{"formula": "PdNiGe2", "sg": "Pmn21", "xc": "PBEsol", "conventional cell volume (Z = 2) [Å³]": 116.4, "volume per atom [Å³]": 14.54}
{"formula": "C9 Mo6 Re2 W1", "sg": "P-6m2", "xc": "r²SCAN", "volume of the unit cell [Å³]": 184.5, "number of formula units Z": 1}